First-principles data

Compound	Space group	Theory	Remark	Result
V3Ru	Pm-3n, No. 223	r2SCAN	-	volume of the conventional unit cell 107.1 Å³; number of atoms in the cell 8
BaYPt2	P4/mmm	PET-MAD-S 1.6 (machine-learned potential)	-	volume of the conventional unit cell (4 atoms) 98.32 Å³; volume per atom 24.58 Å³
In2SeS	R3m, No. 160	SevenNet-l3i5+D3(BJ) (machine-learned potential)	-	volume of the conventional unit cell (hexagonal axes) 337.3 Å³; number of atoms in the cell 12; volume per atom 28.11 Å³
Mg8V5O16	P1, No. 1	r²SCAN+U	-	volume of the conventional unit cell (Z = 1) 294.1 Å³
Cu3Au-type Pt3Sn	-	HSE06	-	volume of the conventional unit cell (Z = 1) 64.70 Å³
Sr2NbSnO6	I4/m, No. 87	PET-OMat-S (machine-learned potential)	-	volume of the conventional unit cell (Z = 2) 281.4 Å³; volume per atom 14.07 Å³
SnGe5Si2	I-4	PET-OMAD-S (machine-learned potential)	-	volume of the conventional unit cell 371.7 Å³; number of atoms in the cell 16
KH	Fm-3m	r²SCAN+D3(BJ)	-	volume of the conventional unit cell (Z = 4) 172.4 Å³
Ba5Tl2In3Bi	P-6m2, No. 187	r2SCAN	-	volume of the conventional unit cell (11 atoms) 402.6 Å³
FePdB2	Imma, No. 74	MACE-MPA-0 (machine-learned potential)	-	volume of the conventional unit cell (16 atoms) 147.3 Å³
Ta4CrMn	Amm2, No. 38	r2SCAN	-	volume of the conventional unit cell (Z = 2) 187.9 Å³; volume per atom 15.66 Å³
ScZr3Zn6	P2_1/m, No. 11	r2SCAN	-	volume of the conventional unit cell (20 atoms) 349.0 Å³
Mo4CuGeC2	P-6m2, No. 187	HSE06	-	volume of the conventional unit cell 103.0 Å³; number of atoms in the cell 8
Bi2Te2S	C2/m, No. 12	r²SCAN+D3(BJ)	-	volume of the conventional unit cell 318.4 Å³; number of atoms in the cell 10
Ge2HfSiO6	P4/mmm	PBE	-	volume of the conventional unit cell (Z = 1) 118.0 Å³
Ga5AlN6	R3, No. 146	GFN1-xTB (tight binding)	-	volume of the conventional unit cell (hexagonal axes) 462.5 Å³; number of formula units Z 3
Sr6YRh(BO3)6	R-3, No. 148	r2SCAN	-	volume of the conventional unit cell (hexagonal axes) 1181 Å³; number of atoms in the cell 96
GaS	P6_3mc, No. 186	PBE+D3(BJ)	-	volume of the conventional unit cell (Z = 8) 347.9 Å³
Pb3GeSe4	R-3m, No. 166	HSE06	-	volume of the conventional unit cell (hexagonal axes, 24 atoms) 658.4 Å³; volume per atom 27.43 Å³
Ba2SrRuO6	I4/m, No. 87	r2SCAN	-	volume of the conventional unit cell 310.2 Å³; number of atoms in the cell 20
CoSi2	I4/mcm	PBEsol	-	volume of the conventional unit cell (12 atoms) 141.9 Å³
MgHg5SeTe5	P3m1, No. 156	PBEsol	-	volume of the conventional unit cell 398.8 Å³; number of atoms in the cell 12; volume per atom 33.24 Å³
NaBiTe2	R-3m, No. 166	HSEsol	-	volume of the conventional unit cell (hexagonal axes) 381.1 Å³; number of atoms in the cell 12; volume per atom 31.76 Å³
SrNi2S3O9	P21	PBE+U	-	volume of the conventional unit cell (30 atoms) 423.6 Å³
Rb2AuBr	Fm-3m	vdW-DF-cx	-	volume of the conventional unit cell 522.1 Å³; number of atoms in the cell 16
NiSi	Immm, No. 71	HISS	doubtful: it relaxed to a cell whose proportions differ from the given one's by over 8%	volume of the conventional unit cell 93.98 Å³; number of formula units Z 4
CuHf2Bi3	P-4m2	r2SCAN	-	volume of the conventional unit cell (6 atoms) 141.2 Å³
Al3BP4	P-4m2	r2SCAN	-	volume of the conventional unit cell 145.2 Å³; number of atoms in the cell 8; volume per atom 18.15 Å³
Mo4PtNi	P2/m, No. 10	PBEsol	-	volume of the conventional unit cell (Z = 2) 173.3 Å³
PoAlGaS4	I-4, No. 82	PET-MAD-S 1.6 (machine-learned potential)	-	volume of the conventional unit cell (Z = 2) 342.9 Å³
AgNa2YCl6	R3	PET-OMAD-S (machine-learned potential)	-	volume of the conventional unit cell (hexagonal axes) 750.7 Å³; number of formula units Z 3
HfSnS2Se2	C2/m, No. 12	LDA	-	volume of the conventional unit cell (12 atoms) 275.6 Å³